Computed values

crystal & symmetry & functional & result \\
\hline
BaPt & Cmcm & r²SCAN & NN Pt–Pt separation 2.86 Å; nearest-neighbour bond length d(Ba–Pt) 3.29 Å \\
AgZnGaAl2 & P21/m & r²SCAN & nearest-neighbour bond length d(Zn–Ga) 2.60 Å; nearest-neighbour bond length d(Ag–Al) 2.68 Å; nearest-neighbour bond length d(Zn–Al) 2.68 Å \\
Sr3RhCu & P21/m & r²SCAN & nearest-neighbour bond length d(Rh–Cu) 2.47 Å; nearest-neighbour bond length d(Sr–Rh) 3.02 Å \\
Y$_{4}$PdAg$_{3}$ & Pmm2 & r²SCAN & nearest-neighbour bond length d(Y–Pd) 2.90 Å; NN Ag–Ag separation 2.95 Å; nearest-neighbour bond length d(Pd–Ag) 2.96 Å; nearest-neighbour bond length d(Y–Ag) 2.99 Å \\
LaRuPtGa2 & P4/nmm & r²SCAN & nearest-neighbour bond length d(Ru–Ga) 2.50 Å; nearest-neighbour bond length d(Pt–Ga) 2.53 Å; nearest-neighbour bond length d(La–Ru) 3.12 Å \\
RaSeF$_{6}$ & R$\bar{3}$m & r²SCAN & nearest-neighbour bond length d(Se–F) 1.94 Å; nearest-neighbour bond length d(Ra–F) 2.87 Å \\
La4NiIn12 & Im-3m & r²SCAN & nearest-neighbour bond length d(Ni–In) 2.64 Å; NN In–In separation 3.20 Å; nearest-neighbour bond length d(La–In) 3.38 Å \\
Li$_{2}$Ca$_{4}$Si$_{4}$O$_{13}$ & P$\bar{1}$ & r²SCAN & nearest-neighbour bond length d(Si–O) 1.60 Å; nearest-neighbour bond length d(Li–O) 1.83 Å; nearest-neighbour bond length d(Ca–O) 2.24 Å \\
Sc2MnSi2 & C2/m & r²SCAN & nearest-neighbour bond length d(Mn–Si) 2.38 Å; NN Si–Si separation 2.40 Å; nearest-neighbour bond length d(Sc–Si) 2.76 Å \\
V$_{4}$AlC$_{2}$ & Cmcm & r²SCAN & nearest-neighbour bond length d(V–C) 2.00 Å; nearest-neighbour bond length d(V–Al) 2.51 Å \\
CrP$_{3}$O$_{9}$ (chromium metaphosphate) & C2/c & r2SCAN+U & nearest-neighbour bond length d(P–O) 1.49 Å; nearest-neighbour bond length d(Cr–O) 1.95 Å \\
Ca$_{5}$PdIn$_{4}$ & P4/mmm & r²SCAN & nearest-neighbour bond length d(Ca–Pd) 3.12 Å; nearest-neighbour bond length d(Ca–In) 3.30 Å \\
CsHgBeF$_{6}$ & C2 & r²SCAN & nearest-neighbour bond length d(Be–F) 1.53 Å; nearest-neighbour bond length d(Hg–F) 1.99 Å; nearest-neighbour bond length d(Cs–F) 2.99 Å \\
K5Li2NdF10 & Pnma & r²SCAN & nearest-neighbour bond length d(Li–F) 1.79 Å; nearest-neighbour bond length d(Nd–F) 2.34 Å; nearest-neighbour bond length d(K–F) 2.56 Å \\
Sr2Cu2US5 & C2/m & r²SCAN & nearest-neighbour bond length d(Cu–S) 2.30 Å; nearest-neighbour bond length d(U–S) 2.68 Å; nearest-neighbour bond length d(Sr–S) 2.96 Å \\
NiGaSn & F$\bar{4}$3m & r²SCAN & nearest-neighbour bond length d(Ni–Ga) 2.56 Å; nearest-neighbour bond length d(Ni–Sn) 2.56 Å \\
MgPd$_{2}$Te & P4/mmm & r²SCAN & nearest-neighbour bond length d(Mg–Pd) 2.88 Å; nearest-neighbour bond length d(Pd–Te) 2.88 Å \\
Ca$_{2}$Pt$_{6}$AlB & R$\bar{3}$m & r²SCAN & nearest-neighbour bond length d(Pt–B) 2.09 Å; nearest-neighbour bond length d(Pt–Al) 2.52 Å; nearest-neighbour bond length d(Ca–Pt) 3.04 Å \\
PbUF$_{7}$ & P$\bar{1}$ & r2SCAN+rVV10 & nearest-neighbour bond length d(U–F) 2.07 Å; nearest-neighbour bond length d(Pb–F) 2.28 Å \\
Cs2Ag2CaBr6 & C2/m & r2SCAN+rVV10 & nearest-neighbour bond length d(Ag–Br) 2.56 Å; nearest-neighbour bond length d(Ca–Br) 2.85 Å; nearest-neighbour bond length d(Cs–Br) 3.63 Å \\
HoY$_{2}$N$_{3}$ & P$\bar{3}$m1 & r²SCAN & nearest-neighbour bond length d(Ho–N) 2.43 Å; nearest-neighbour bond length d(Y–N) 2.44 Å \\
TbGa$_{3}$ & Pm$\bar{3}$m & r²SCAN & nearest-neighbour bond length d(Tb–Ga) 3.00 Å \\
Tl$_{3}$CrSb$_{3}$S$_{8}$ & R$\bar{3}$m & r2SCAN+rVV10 & nearest-neighbour bond length d(Cr–S) 2.46 Å; nearest-neighbour bond length d(Sb–S) 2.71 Å; nearest-neighbour bond length d(Tl–S) 3.09 Å \\
NaAg2BiO4 & P4/nmm & r²SCAN & nearest-neighbour bond length d(Ag–O) 2.12 Å; nearest-neighbour bond length d(Bi–O) 2.20 Å; nearest-neighbour bond length d(Na–O) 2.34 Å \\